YMnNi4 [Cmmm] by r2SCAN => local magnetic moment on Y -0.13 Bohr magnetons, local magnetic moment on Mn 3.50 Bohr magnetons
Ni(111) [Fm-3m]/Sb2Te(0001) [P-3m1] by r2SCAN+rVV10 => ideal work of separation (W_sep) 1.80 J/m2, minimum distance across the interface d_min 2.55 Å, contact potential difference Φ(Ni) − Φ(Sb2Te) 0.56 eV